Computed values

1. PbGe₂SnTe₅ [P3m1]: r2SCAN+rVV10 conventional cell volume (9 atoms) 272.6 Å³, volume per atom 30.29 Å³